Computed values

r2SCAN run on Co3P [P4/nmm, No. 129] finished: shear modulus = 112 GPa, Young's modulus = 287 GPa